Calculations on Ga3 Ni1 Sr2 Zn4 [#115] with DFT (r2SCAN) yield a ρ of 6.00 g/cm3.
Calculations on Al9 Y3 Zn2 [#71] with DFT (r2SCAN) yield a mean Bader charge on yttrium atoms of 1.49 e, a mean Bader charge on zinc atoms of -1.06 e and a mean Bader charge on aluminum atoms of -0.26 e.
Calculations on Al1 Ga1 S4 Sr1 [#125] with DFT (r2SCAN) yield a computed smallest valence-to-conduction band gap at the same k-point of 3.427 eV.
With DFT (r2SCAN), we obtain for F6 Mn1 Ti1 [#2] a largest atomic spin magnetic moment of 4.392 μB.
Calculations on Pd1 Pt5 Rh4 [#123] with DFT (r2SCAN) yield a modulus of elasticity in shear of 104 GPa, a Young's modulus (Y) of 274 GPa, a Poisson's ratio ν of 0.31, a ρ of 16.9 g/cm3, a bulk modulus (K) of 244 GPa and a universal elastic anisotropy (AU) of 0.29.
Calculations on O6 Te1 Y2 [#19] with DFT (r2SCAN) yield a density of states effective mass for electrons of 0.61 m₀, a 300 K effective density of conduction-band states NC of 1.2e+19 cm^-3, an energy offset of the second conduction band from the first of 0.42 eV, a mh* of 19 m₀, a hole DOS effective mass of 21 m₀ and a valence-band effective DOS at room temperature of 2.4e+21 cm^-3.
With r²SCAN and r²SCAN+rVV10, we obtain for MgSc2Te4 [Fd-3m] a highest infrared-active longitudinal optical mode frequency of 276 cm-1.
Calculations on Pd1 Rh1 [#166] with DFT (r2SCAN) yield a computed band gap Eg of 0.00 eV.
Calculations on Fm-3m SrS(100) on P-4m2 AlInAs2(100) [zincblende (110)] with r²SCAN+rVV10 with HSE06 band edges yield an Ev(SrS) - Ev(AlInAs2) of -1.06 eV and an Ec(SrS) - Ec(AlInAs2) of 0.956 eV.
With r²SCAN with HSE06 band edges, we obtain for a H_i center in Ni2 O7 Sc2 [#227] a (+1/0) defect level above the top of the valence band of 1.97 eV and a (+1/0) defect level below the bottom of the conduction band of 0.03 eV.
With PET-MAD-S 1.6 (machine-learned potential), we obtain for Co1 Si1 Ti1 [#189] (under uniaxial strain of -1.2% in the [11-20] direction) a softest optical mode frequency at q = 0 (negative if unstable) of 84.56 cm-1.
Calculations on In2 O6 V1 Zn1 [#1] with r²SCAN+U yield a bulk modulus B0 of 133 GPa.
Calculations on Ca on U's site in Ba2CaUO6 [C2/m] with hybrid DFT (HSE06) yield a (-1/-2) defect level above the top of the valence band of 1.71 eV, a (-1/-2) defect level below the bottom of the conduction band of 2.40 eV, a (-2/-4) defect level above the top of the valence band of 2.19 eV and a (-2/-4) defect level below the bottom of the conduction band of 1.92 eV.
Calculations on interstitial O in CaSeO4 [I41/a] with r²SCAN with HSE06 band edges yield a no. of unpaired electrons for defect charge +2 of 2, a no. of unpaired electrons for defect charge +1 of 1, a no. of unpaired electrons for defect charge 0 of 0.00 and a no. of unpaired electrons for defect charge -2 of 0.00.
With DFT (r2SCAN), we obtain for the (110) surface of O3 Pd1 Sr2 [#71] (outermost layer a half layer of O, subsurface Sr2PdO2) a perpendicular relaxation of the outermost oxygen atoms away from the slab's central plane of -0.35 angstrom.
With hybrid DFT (HSE06), we obtain for Pt3 V2 Zn1 [#123] (under uniaxial strain of +1.5% in the [001] direction) a softest optical mode frequency at q = 0 (negative if unstable) of 64.81 cm-1.
With HSE06 + spin-orbit coupling, we obtain for CB electrons in Al1 N3 Si1 Sr1 [#4] a highest power factor normalised by the relaxation time at room temperature of 18 ×10¹⁰ W/(m K² s), a highest power factor normalised by the relaxation time at 600 K of 41 ×10¹⁰ W/(m K² s) and a highest power factor normalised by the relaxation time at 900 K of 63 ×10¹⁰ W/(m K² s).
With r²SCAN+rVV10 with HSE06 band edges, we obtain for GaO2H(100) on a MgS(100) substrate an Ev(GaO2H) - Ev(MgS) of -2.31 eV and an Ec(GaO2H) - Ec(MgS) of -0.62 eV.
Calculations on Co1 Mn1 Ti2 [#225] with DFT (r2SCAN) yield an absorption cross section per unit volume of a small sphere in water from 400 to 700 nm of 7.6 μm²/μm³ and an absorption cross section per unit volume of a small sphere in water from 700 to 1350 nm of 3.8 μm²/μm³.
Calculations on Be4 P3 Rb1 [#123] with r²SCAN shifted to the HSE06 gap yield a refractive index n (λ → ∞) of 2.75, an optical dielectric constant of 7.59, a n(589 nm) of 2.89, an optical anisotropy Δn in the long-wavelength limit of 0.118, a birefringence value (Δn) at λ = 589 nm of 0.020 and a direct absorption edge (α = 1 μm⁻¹) of 1.62 eV.
With DFT (r2SCAN), we obtain for Au1 Hf2 V1 [#44] (remark: the magnetic order is undecided) a net spin moment of 0.14 μB per atom.
With r²SCAN+rVV10, we obtain for Sc3BSe6 [P31m] a ρ of 4.55 g/cm3, a decomposition energy ΔEd (compound minus competing phases) of 126 meV/atom and an atomization energy per atom of 4.92 eV/atom.
Calculations on B1 F4 Hg1 In1 [#12] with r²SCAN+rVV10 yield a formation energy relative to the convex hull of 43 meV/atom, an atomization energy per atom of 4.20 eV/atom, a ρ of 5.78 g/cm3 and a SOC-corrected formation energy of -2.294 eV/atom.
Calculations on Pbam Ca2SnO4(010) on R-3m MgAl2Se4(0001) with r²SCAN+rVV10 yield a work of separation W_sep of 0.34 J/m2, a shortest interfacial contact distance of 3.13 angstrom and an interfacial dipole energy of -0.02 eV.
With r²SCAN+rVV10, we obtain for Cl4 O1 Rb1 V1 [#5] a formation energy relative to the convex hull of 0.0 meV/atom, an atomization energy per atom of 3.88 eV/atom and a ρ of 2.91 g/cm3.
Calculations on Nb4CoNi [P4/mcc] with DFT (r2SCAN) yield an imaginary dielectric function ε2 (interband only) at 3 eV of 20 and an imaginary dielectric function ε2 (interband only) at 5 eV of 12.
With r²SCAN+rVV10, we obtain for the (0001) surface of hcp Tm [#194] a specific surface energy of 1.27 J/m2.
With DFT (r2SCAN), we obtain for Ag1 Sb2 Ti6 [#189] a Vzz at the Ag nucleus of 6.99 ×10²¹ V/m², an EFG asymmetry parameter η at the Ag site of 0.00, a Vzz at the Sb nucleus of 7.27 ×10²¹ V/m², an EFG asymmetry parameter η at the Sb site of 0.00, a size of the Sb NMR quadrupolar coupling CQ of 95.5 MHz and a frequency of the uppermost Sb NQR line of 28.7 MHz.
With r²SCAN+rVV10, we obtain for C11H12CuMoN2O9P2 [#2] a Vzz at the Cu nucleus of -10.1 ×10²¹ V/m², an EFG asymmetry parameter η at the Cu site of 0.06, a size of the Cu NMR quadrupolar coupling CQ of 53.8 MHz, a frequency of the uppermost Cu NQR line of 26.9 MHz, a Vzz at the Mo nucleus of -7.59 ×10²¹ V/m² and an EFG asymmetry parameter η at the Mo site of 0.48.
Calculations on a film of CaGeN2(110) on KYS2(0001) with r²SCAN+rVV10 yield a work of separation W_sep of 0.63 J/m2, a shortest interfacial contact distance of 2.51 angstrom and an interfacial dipole energy of 3.04 eV.
With PET-OMat-S (machine-learned potential), we obtain for ordered Sn0.5Ge2.5C [#25] a largest normal-mode wavenumber at the simulation cell's Brillouin-zone center of 880.0 cm-1.
Calculations on Ce2 Li3 Pa1 Se6 [#12] with DFT (r2SCAN) yield a DOS(EF) (with SOC) of 0.50 per eV per atom.